Simulation summary

r²SCAN + SOC run on AgCuIn2Se4 (I-4, No. 82), n-type conduction (remark: The undoped crystal's own electrons and holes change the coefficient by 10 μV/K or more up to 10¹⁸ per cm³ at 600 K and up to 10¹⁹ at 900 K, and the second set's often at heavier doping and lower temperature too. Those values hang on the gap, and on giving electrons and holes the same relaxation time. r2SCAN usually makes a gap too narrow. HSE06 gives these bands a gap of 0.77 eV) finished: Seebeck coefficient at 600 K (doping 1e+18 per cm³) = -114 μV/K, Seebeck coefficient at 600 K (doping 1e+19 per cm³) = -91 μV/K
HSE06 + SOC run on As2CaO6 (P-31m, No. 162), n-type conduction finished: Seebeck coefficient at 600 K (doping 1e+18 per cm³) = -487 μV/K, Seebeck coefficient at 600 K (doping 1e+19 per cm³) = -292 μV/K, Seebeck coefficient at 600 K (doping 1e+20 per cm³) = -120 μV/K
HSE06 + SOC run on O16P3VZn6 (P1, No. 1), holes (remark: The holes are so heavy that they may hop rather than move in bands, which the calculation assumes) finished: Seebeck coefficient at 600 K (doping 1e+18 per cm³) = 789 μV/K, Seebeck coefficient at 600 K (doping 1e+19 per cm³) = 590 μV/K, Seebeck coefficient at 600 K (doping 1e+20 per cm³) = 392 μV/K, Seebeck coefficient at 600 K (doping 1e+21 per cm³) = 197 μV/K
r²SCAN + SOC run on BO3SbSr3 (P6_3/mmc, No. 194), holes finished: Seebeck coefficient at 600 K (doping 1e+18 per cm³) = 748 μV/K, Seebeck coefficient at 600 K (doping 1e+19 per cm³) = 551 μV/K, Seebeck coefficient at 600 K (doping 1e+20 per cm³) = 357 μV/K, Seebeck coefficient at 600 K (doping 1e+21 per cm³) = 184 μV/K
r²SCAN + SOC run on AuGaSe2 (P4_2/m, No. 84), holes finished: Seebeck coefficient at 600 K (doping 1e+18 per cm³) = 619 μV/K, Seebeck coefficient at 600 K (doping 1e+19 per cm³) = 421 μV/K, Seebeck coefficient at 600 K (doping 1e+20 per cm³) = 231 μV/K, Seebeck coefficient at 600 K (doping 1e+21 per cm³) = 84 μV/K
r²SCAN + SOC run on AgCu2S4Ta (P-42m, No. 111), holes finished: Seebeck coefficient at 600 K (doping 1e+18 per cm³) = 670 μV/K, Seebeck coefficient at 600 K (doping 1e+19 per cm³) = 472 μV/K, Seebeck coefficient at 600 K (doping 1e+20 per cm³) = 281 μV/K, Seebeck coefficient at 600 K (doping 1e+21 per cm³) = 121 μV/K
HSE06 + SOC run on Rh9Si2Sn3Y3 (P-62m, No. 189), holes finished: Seebeck coefficient at 600 K (doping 1e+18 per cm³) = -10 μV/K, Seebeck coefficient at 600 K (doping 1e+19 per cm³) = -10 μV/K, Seebeck coefficient at 600 K (doping 1e+20 per cm³) = -8 μV/K, Seebeck coefficient at 600 K (doping 1e+21 per cm³) = 5 μV/K
r²SCAN + SOC run on MgTa2S4 (Imm2), electrons (remark: The undoped crystal's own electrons and holes change the coefficient by 10 μV/K or more up to 10¹⁸ per cm³ at 300 K, up to 10¹⁹ at 600 K and up to 10²⁰ at 900 K, and the second set's often at heavier doping and lower temperature too. Those values hang on the gap, and on giving electrons and holes the same relaxation time. r2SCAN usually makes a gap too narrow. HSE06 gives these bands a gap of 0.48 eV) finished: Seebeck coefficient at 600 K (doping 1e+18 per cm³) = -111 μV/K, Seebeck coefficient at 600 K (doping 1e+19 per cm³) = -296 μV/K, Seebeck coefficient at 600 K (doping 1e+20 per cm³) = -245 μV/K, Seebeck coefficient at 600 K (doping 1e+21 per cm³) = -96 μV/K